Calculated properties

[PBEsol on HSE06 bands + SOC] In2 N3 Sc1 in P3m1, #156: 300 K ab-plane hole mobility μh = 50.98 cm2/V·s, c-axis hole mobility at 300 K = 3.857 cm2/V·s, mean in-plane hole mobility at 300 K (plane of strain) = 50.98 cm2/V·s, p-type carrier mobility at 300 K, perpendicular to the plane of applied strain = 3.857 cm2/V·s